DFT results

## La3NiPt2Zn3 (P-62m)
r²SCAN results
mean Bader basin volume (La): 21.4 Å³
mean Bader basin volume (Ni): 17.8 Å³
mean Bader basin volume (Pt): 27.3 Å³
mean Bader basin volume (Zn): 18.1 Å³

## Hf$_2$TiPdN (P4/mmm)
r²SCAN results
magnetic moment: 0.0 μB per atom

## SrCa3Ir (C2/m)
r²SCAN results
mean Bader basin volume (Sr): 28.7 Å³
mean Bader basin volume (Ca): 28.0 Å³
mean Bader basin volume (Ir): 62.5 Å³

## PuBr$_2$Cl$_4$ (C2/m)
r²SCAN+rVV10 results
electron density of states mass: 13 m_e
effective density of conduction states at 300 K: 1.1e+21 per cm³
distance to the next conduction band of its spin: 0.00 eV
distance to the conduction bottom of the other spin: 1.22 eV
hole mass: 2.9 m_e
hole density of states mass: 4.6 m_e

## GaAlB$_2$P$_4$ (Cm)
GGA-PBEsol results
remark: without LO-TO splitting
highest zone-center phonon: 718 cm⁻¹

## ZnAl$_2$GeSb$_4$ (I$\bar{4}$2m)
HSE06+D3 results
calculated least direct gap: 1.23 eV
calculated band gap with spin-orbit coupling: 0.68 eV
density: 5.08 g/cm³
energy above competing phases: 26 meV/atom

## Ba2P7I (P21/m), at 600 K
r²SCAN+rVV10 results
frequency below which heat is carried in 100 nm grains (50%): 39 cm-1
frequency below which heat is carried in 100 nm grains (90%): 84 cm-1

## UPdIn (P-62m)
r²SCAN results
plasma frequency: 1.46 eV
rms Fermi velocity: 1.72 ×10⁵ m/s
resistivity times mean free path: 45.9 ×10⁻¹⁶ Ω m²
lowest plasma frequency: 1.42 eV
highest plasma frequency: 1.53 eV
resistivity times mean free path along best axis: 45.5 ×10⁻¹⁶ Ω m²